First-principles data

| crystal | space group | functional | result |
|---|---|---|---|
| ZrWSi | Pnma | DFT (PBE) | volume of the unit cell (12 atoms) 203.8 Å³ |
| NaCuVO4 | Cmcm | DFT (PBEsol) | volume of the unit cell 329.7 Å³; number of formula units Z 4 |